crystal, symmetry, theory, volume of the conventional unit cell (Z = 2) [Å³], volume per atom [Å³]
Ca₂Ir₅InB₂, P4/mbm, r2SCAN, 295.2, 14.76